{"formula": "tetragonal Cs2AuF6", "sg": "I4/mmm, no. 139", "xc": "r²SCAN", "unit cell volume (18 atoms) [Å³]": 374.4}
{"formula": "hexagonal TiAuAl", "sg": "P-6m2, no. 187", "xc": "GGA-PBEsol", "volume of the unit cell [Å³]": 48.77, "number of formula units Z": 1}
{"formula": "monoclinic Ca(BF4)F", "sg": "C2/c, no. 15", "xc": "r2SCAN+rVV10", "cell volume V (28 atoms) [Å³]": 405.4}
{"formula": "CsCl-type TlI", "xc": "r²SCAN", "volume of the unit cell (Z = 1) [Å³]": 76.50}
{"formula": "orthorhombic SiO2", "sg": "P212121, no. 19", "xc": "non-SCC DFTB (tight binding)", "volume of the conventional unit cell [Å³]": 324.3, "number of atoms in the cell": 24, "volume per atom [Å³]": 13.51}
{"formula": "triclinic Hg8Zn3TiTe12", "sg": "P1, no. 1", "xc": "r2SCAN+rVV10", "conventional cell volume [Å³]": 786.2, "number of formula units Z": 1, "volume per atom [Å³]": 32.76}
{"formula": "rhombohedral Mg3CdPbO6", "sg": "R3m, no. 160", "xc": "r²SCAN", "unit cell volume (hexagonal axes) [Å³]": 453.6, "number of formula units Z": 3, "volume per atom [Å³]": 13.75}
{"formula": "tetragonal KFeO2", "sg": "I-42d, no. 122", "xc": "r2SCAN+U+rVV10", "cell volume V (Z = 4) [Å³]": 247.2}
{"formula": "orthorhombic Lu2Ni2Zn", "sg": "Immm, no. 71", "xc": "r²SCAN", "cell volume (10 atoms) [Å³]": 171.1, "volume per atom [Å³]": 17.11}
{"formula": "Fe2PtNi5", "sg": "Cmmm", "xc": "EAM (force field)", "unit cell volume [Å³]": 180.2, "number of formula units Z": 2}
{"formula": "orthorhombic NbMnP", "sg": "Pnma, no. 62", "xc": "GGA-PBE", "volume of the unit cell (Z = 4) [Å³]": 158.9}
{"formula": "orthorhombic Pb2InTe2I", "sg": "Cmcm, no. 63", "xc": "r²SCAN", "unit cell volume [Å³]": 871.0, "number of atoms in the cell": 24}
{"formula": "monoclinic C2ZnN2S2", "sg": "P21/c, no. 14", "xc": "HSE06+D3(BJ)", "volume of the unit cell [Å³]": 244.3, "number of formula units Z": 2, "volume per atom [Å³]": 17.45}
{"formula": "orthorhombic NbVB2", "sg": "Pmc21, no. 26", "xc": "PET-OMat-S (machine-learned potential)", "unit cell volume [Å³]": 83.49, "number of formula units Z": 2}
{"formula": "monoclinic La8RhGa2", "sg": "C2/m, no. 12", "xc": "r²SCAN", "volume of the unit cell (22 atoms) [Å³]": 663.7}
{"formula": "rhombohedral Ba4CaSe5", "sg": "R-3m, no. 166", "xc": "PET-MAD-S 1.6 (machine-learned potential)", "volume of the unit cell (hexagonal axes) [Å³]": 1029, "number of formula units Z": 3, "volume per atom [Å³]": 34.30}
{"formula": "alpha-USi2", "xc": "HSE06+D3", "volume of the conventional unit cell [Å³]": 214.4, "number of formula units Z": 4}
{"formula": "hexagonal Ir2Cu3Al3", "sg": "P-6m2, no. 187", "xc": "GGA-PBE", "conventional cell volume [Å³]": 118.6, "number of atoms in the cell": 8}
{"formula": "monoclinic W3MoS6Te2", "sg": "Pm, no. 6", "xc": "PET-OMAD-S+D3(BJ) (machine-learned potential)", "conventional cell volume [Å³]": 219.7, "number of formula units Z": 1}
{"formula": "trigonal ordered K0.5Na1.5SO4", "sg": "P-3, no. 147", "xc": "r²SCAN", "cell volume (14 atoms) [Å³]": 181.3, "volume per atom [Å³]": 12.95}
{"formula": "monoclinic ordered SrCaMgAs1.5P0.5", "sg": "Cm, no. 8", "xc": "GGA-PBEsol", "unit-cell volume [Å³]": 507.2, "number of atoms in the cell": 20}
{"formula": "monoclinic Pd3Pt2NiGe3", "sg": "Pm, no. 6", "xc": "r²SCAN", "unit cell volume (9 atoms) [Å³]": 132.2, "volume per atom [Å³]": 14.69}
{"formula": "tetragonal Na2GeN2", "sg": "I4/mmm, no. 139", "xc": "r²SCAN", "cell volume (10 atoms) [Å³]": 162.7}
{"formula": "monoclinic WRuN", "sg": "P2/m, no. 10", "xc": "PET-OMAD-S (machine-learned potential)", "unit cell volume [Å³]": 68.16, "number of atoms in the cell": 6, "volume per atom [Å³]": 11.36}